We ran DFT-r2SCAN on a dilute Cu solute in C14 Laves phase TiFe2 [P63/mmc] (remark: it replaces Fe; with a chemical potential of -0.18 eV for the replaced atom) and found that its solution enthalpy referenced to the pure solute element is 0.37 eV. We ran DFT-PBEsol on RbBaHgAs [F-43m] and found that its formation energy from the elements is -0.57 eV per atom. When C14H20CuN4O12Zn [P-1] is calculated with r2SCAN+rVV10, the E_hull is 200 meV/atom, the E_coh per atom is 4.67 eV per atom and the mass density is 2.02 g cm⁻³. When La2NHTe [I-4m2] is calculated with DFT-r2SCAN, the bulk elastic modulus is 66 GPa. When C12H12CuN2O6 [Cc] is calculated with r2SCAN+rVV10, the C 2p electron count per atom (filled states) is 2.7, the centroid of the occupied C 2p PDOS (E_VBM = 0) is -5.55 eV, the O 2p electron count per atom (filled states) is 4.8 and the centroid of the occupied O 2p PDOS (E_VBM = 0) is -3.79 eV. When Au2GaBS4 [I-4] is calculated with DFT-HSE06, the magnetic moment per atom is 0.00 μ_B/atom. When AuCrS2 [R-3m] is calculated with GW (G₀W₀@r2SCAN), the VBM quasiparticle weight Z is 0.76 and the Z_CBM is 0.71. When TeAsI [P2_1/m] (+2.4% (100) biaxial strain) is calculated with rev-vdW-DF2, the atomic volume is 33.3 Å³ per atom. When amorphous Si52Ta37La11 oxynitride with 26% N is calculated with a learned potential, the ρ is 5.061 g cm⁻³, the total atom concentration is 69.765 atoms/nm³ and the average cation coordination number is 4.819. We ran r2SCAN with HSE06 band edges on largely disordered Cd3Lu on a-ZrO2, with 4.5 interfacial O atoms per nm² (remark: a learned potential made the glass; doubtful) and found that its Schottky barrier Φ_p is 3.863 eV. When ZrTaV2Se6 [P2_1/m] is calculated with r2SCAN+rVV10, the atomic volume is 20.7 Å³ per atom. When NbFeAl [Amm2] is calculated with DFT-r2SCAN, the bulk elastic modulus is 160 GPa. When Ga2TeS4 [I4/m] (at 600 K) is calculated with r2SCAN+rVV10, the phonon thermal conductivity (κ_ph) is 3.1 W m⁻¹ K⁻¹, the lattice contribution to thermal conductivity in the isotopically pure limit is 3.1 W m⁻¹ K⁻¹, the polycrystalline lattice thermal conductivity (100 nm grain size) is 2.2 W m⁻¹ K⁻¹, the lattice contribution to the thermal diffusivity is 1.8 mm²/s, the C_V per unit volume is 1.75 MJ/(m³ K) and the heat-capacity-weighted relative anharmonic linewidth (% of phonon frequency) is 3.9. When BaSrIn2 [Fm-3m] is calculated with DFT-r2SCAN, the absorption cross section per unit volume of a small sphere in water from 400 to 700 nm is 30 μm²/μm³ and the absorption cross section per unit volume of a small sphere in water from 700 to 1350 nm is 7.6 μm²/μm³. When CdCu6Si [P-6m2] is calculated with PET-MAD-S 1.6 (machine-learned potential), the G_H is 48.10 GPa, the Young's modulus (Voigt–Reuss–Hill average) is 128.3 GPa, the elastic stiffness c11 is 186.3 GPa, the elastic stiffness c12 is 99.46 GPa, the elastic stiffness c13 is 91.15 GPa and the elastic stiffness c33 is 226.7 GPa. When C2H18F6N8O2Si [P-1] is calculated with r2SCAN+rVV10, the O quadrupolar coupling constant C_Q (absolute value) is 8.62 MHz and the maximum oxygen nuclear quadrupole resonance (NQR) frequency is 2.35 MHz. We ran r2SCAN+U on Pr2Cu2O5 [Pbam] and found that its maximum atomic-sphere spin moment excluding 4f moments is 0.60 μ_B and its ΔE (lowest non-altermagnetic order minus lowest altermagnetic order) is -123 meV per magnetic atom. We ran r2SCAN with HSE06 band edges on F(O) in Bi6HfO8(PO4)2 [C2] (2b (0, 0.76, 0.5)) and found that its spectral width of the emission at T = 300 K (h⁺ capture, initial q = 0) is 0.67 eV. When SrLa2InN [P4/mmm] is calculated with rSCAN, the calculated band gap E_g is 0.00 eV. When C10H7Cl2NO [P-1] is calculated with r2SCAN+rVV10, the calculated smallest direct gap is 2.65 eV. We ran DFT-r2SCAN on Hf4GaSnN2 [P-6m2] and found that its cell length a is 3.225 angstrom, its c-axis lattice parameter is 14.20 angstrom, its mass density is 12.09 g cm⁻³, its average nearest-neighbor distance is 2.421 angstrom and its shortest interatomic distance d_min is 2.235 angstrom. We ran r2SCAN+U on NaTl2V3F12 [R-3m] and found that its density of states effective mass for electrons is 3.1 m_e, its effective DOS N_c (T = 300 K) is 1.4e+20 cm^-3, its energy separation to the next conduction band of the same spin is 0.31 eV, its energy offset to the CBM of the other spin channel is 1.34 eV, its effective mass of a hole (m*_h) is 6.2 m_e and its valence-band density-of-states effective mass is 4.6 m_e. When Ca6CoN5 [P63/mcm] is calculated with r2SCAN shifted to the HSE06 gap, the calculated absorption onset relative to the band gap is 0.37 eV, the direct absorption onset at α = 10 μm⁻¹ is 2.64 eV, the optical absorption coefficient for vertical transitions at a wavelength of 589 nm is 0.70 per μm and the photovoltaic efficiency limit of a 0.5 μm film from direct optical transitions is 17.6 %. When Na2CeP2 [P-3m1] is calculated with DFT-r2SCAN, the V_zz(P) is 1.90 ×10²¹ V/m² and the phosphorus electric field gradient (EFG) asymmetry parameter is 0.00. We ran DFT-r2SCAN on La2MgPd3Sb4 [P-4m2] and found that its density of states at the Fermi level with spin-orbit coupling is 0.28 per eV per atom. When beta-V2O(PO4) [I4_1/amd] is calculated with DFT-PBEsol, the electrical resistivity along the a axis at 300 K is 310 μΩ cm and the resistivity ρ_c at T = 300 K is 280 μΩ cm. We ran r2SCAN+rVV10 shifted to the HSE06 gap on KLuTe2 [R-3m] and found that its RI at 589 nm (polarization ⊥ c) is 2.80 and its n_c(589 nm) is 2.54. We ran r2SCAN + spin-orbit coupling on electrons in SrGa2Te4 [Cccm] (remark: The undoped crystal's own electrons and holes change the coefficient by 10 μV/K or more up to 10¹⁸ per cm³ at 600 K and up to 10¹⁹ at 900 K, and the second set's often at heavier doping and lower temperature too. Those values hang on the gap, and on giving electrons and holes the same relaxation time. r2SCAN usually makes a gap too narrow. HSE06 gives these bands a gap of 0.85 eV) and found that its highest power factor normalised by the relaxation time at 300 K is 2.0 ×10¹⁰ W/(m K² s), its highest power factor normalised by the relaxation time at 600 K is 5.4 ×10¹⁰ W/(m K² s) and its highest power factor normalised by the relaxation time at 900 K is 9.5 ×10¹⁰ W/(m K² s). We ran HSE06 + spin-orbit coupling on the interface of Ga0.9375In0.0625N with Al0.6875In0.3125N, (10−10) orientation, at the in-plane lattice constant of ZnO and found that its calculated bandgap of Ga0.9375In0.0625N is 2.889 eV and its calculated bandgap of Al0.6875In0.3125N is 2.990 eV. We ran DFT-r2SCAN on Pd3Si [I4/mcm] and found that its magnetic moment per atom is 0.00 μ_B/atom. We ran DFT-r2SCAN on HfAg4 [I4/m] and found that its absorption cross section per unit volume of a small sphere in water from 400 to 700 nm is 17 μm²/μm³ and its absorption cross section per unit volume of a small sphere in water from 700 to 1350 nm is 3.2 μm²/μm³. When RaSn2Cl6 [C2/m] is calculated with DFT-HSE06, the calculated smallest direct gap is 3.98 eV, the calculated SOC-corrected band gap is 3.91 eV and the calculated lowest direct bandgap including spin-orbit interaction is 3.93 eV.